Computed values

With r2SCAN, we obtain for monoclinic Ca1 O10 P2 Zn2 (C2/c, no. 15) a rms displacement along one axis at 298 K (Ca) of 0.105 Å, a rms displacement along one axis at 298 K (Zn) of 0.106 Å, a rms displacement along one axis at 298 K (P) of 0.092 Å and a rms displacement along one axis at 298 K (O) of 0.157 Å.
Calculations on columbite-type MgV2O6 (Pbcn) with r2SCAN yield a rms displacement along one axis at 298 K (Mg) of 0.081 Å, a rms displacement along one axis at 298 K (V) of 0.064 Å and a rms displacement along one axis at 298 K (O) of 0.077 Å.
With r²SCAN+U, we obtain for monoclinic Mn1 Nd2 Ni1 O6 (P21/c, no. 14) a rms displacement along one axis at 298 K (Nd) of 0.067 Å, a rms displacement along one axis at 298 K (Ni) of 0.060 Å, a rms displacement along one axis at 298 K (Mn) of 0.054 Å and a rms displacement along one axis at 298 K (O) of 0.076 Å.
With r2SCAN, we obtain for cubic I1 Mo1 S1 (F-43m, no. 216) a rms displacement along one axis at 298 K (Mo) of 0.073 Å, a rms displacement along one axis at 298 K (S) of 0.086 Å and a rms displacement along one axis at 298 K (I) of 0.086 Å.